{"formula": "Ba2Ag5Al4Ge", "sg": "Amm2", "xc": "r²SCAN", "unscreened plasma energy of free electrons [eV]": 2.78, "least unscreened plasma energy over polarisations [eV]": 2.33, "lowest plasmon [eV]": 10.10, "plasmonic quality −ε1/ε2 at 633 nm": 0.02, "sunlight absorbed by an opaque piece [%]": 44, "daylight through a 10 nm film [%]": 21}
{"formula": "ScHfFe2", "sg": "P4/mmm", "xc": "r²SCAN", "unscreened plasma energy of free electrons [eV]": 3.32, "lowest plasmon [eV]": 12.97, "plasmonic quality −ε1/ε2 at 633 nm": 0.09, "sunlight absorbed by an opaque piece [%]": 44, "daylight through a 10 nm film [%]": 25, "mean interband ε2 from 800 to 2500 nm": 34}
{"formula": "Y3Ir8In", "sg": "R3m", "xc": "r²SCAN", "unscreened plasma energy of free electrons [eV]": 2.88, "lowest plasmon [eV]": 14.35, "plasmonic quality −ε1/ε2 at 633 nm": 0.32, "sunlight absorbed by an opaque piece [%]": 34, "daylight through a 10 nm film [%]": 14, "width of hyperbolic range [eV]": 0.00}
{"formula": "CaNiPdP2", "sg": "I-4m2", "xc": "r²SCAN", "unscreened plasma energy of free electrons [eV]": 4.78, "least unscreened plasma energy over polarisations [eV]": 4.27, "lowest plasmon [eV]": 16.10, "sunlight absorbed by an opaque piece [%]": 51, "daylight through a 10 nm film [%]": 42, "width of hyperbolic range [eV]": 0.00}
{"formula": "Ho2ReB6", "sg": "Pbam", "xc": "r²SCAN", "unscreened plasma energy of free electrons [eV]": 2.36, "least unscreened plasma energy over polarisations [eV]": 1.32, "lowest plasmon [eV]": 19.44, "sunlight absorbed by an opaque piece [%]": 56, "daylight through a 10 nm film [%]": 31, "width of hyperbolic range [eV]": 0.00}
{"formula": "Sc3Zr2TiN6", "sg": "C2/m", "xc": "r²SCAN", "unscreened plasma energy of free electrons [eV]": 5.25, "least unscreened plasma energy over polarisations [eV]": 4.83, "lowest plasmon [eV]": 2.25, "width of clear window above plasmon [eV]": 0.20, "plasmonic quality −ε1/ε2 at 633 nm": 1.8, "sunlight absorbed by an opaque piece [%]": 38}
{"formula": "InGa2", "sg": "I4/mmm", "xc": "r²SCAN", "unscreened plasma energy of free electrons [eV]": 10.83, "least unscreened plasma energy over polarisations [eV]": 9.65, "lowest plasmon [eV]": 12.51, "plasmonic quality −ε1/ε2 at 633 nm": 2.8, "sunlight absorbed by an opaque piece [%]": 9, "daylight through a 10 nm film [%]": 10}
{"formula": "Sr3Ag2O5", "sg": "Immm", "xc": "r²SCAN", "unscreened plasma energy of free electrons [eV]": 2.92, "least unscreened plasma energy over polarisations [eV]": 0.43, "lowest plasmon [eV]": 2.37, "interband onset [eV]": 2.21, "width of clear window above plasmon [eV]": 0.00, "sunlight absorbed by an opaque piece [%]": 66}
{"formula": "BaPt5Ge2", "sg": "Immm", "xc": "r²SCAN", "unscreened plasma energy of free electrons [eV]": 3.86, "least unscreened plasma energy over polarisations [eV]": 2.94, "lowest plasmon [eV]": 13.73, "plasmonic quality −ε1/ε2 at 633 nm": 0.06, "sunlight absorbed by an opaque piece [%]": 42, "daylight through a 10 nm film [%]": 24}
{"formula": "ScAgSn", "sg": "P-62m", "xc": "r²SCAN", "unscreened plasma energy of free electrons [eV]": 1.58, "least unscreened plasma energy over polarisations [eV]": 1.31, "lowest plasmon [eV]": 12.97, "sunlight absorbed by an opaque piece [%]": 48, "daylight through a 10 nm film [%]": 23, "width of hyperbolic range [eV]": 0.00}
{"formula": "Zr3Al5", "sg": "I4/mmm", "xc": "r²SCAN", "unscreened plasma energy of free electrons [eV]": 4.26, "least unscreened plasma energy over polarisations [eV]": 3.29, "lowest plasmon [eV]": 16.41, "sunlight absorbed by an opaque piece [%]": 43, "daylight through a 10 nm film [%]": 19, "width of hyperbolic range [eV]": 0.00}
{"formula": "NbSn3", "sg": "Imm2", "xc": "r²SCAN", "unscreened plasma energy of free electrons [eV]": 4.64, "least unscreened plasma energy over polarisations [eV]": 3.41, "lowest plasmon [eV]": 15.38, "sunlight absorbed by an opaque piece [%]": 44, "daylight through a 10 nm film [%]": 15, "width of hyperbolic range [eV]": 0.07}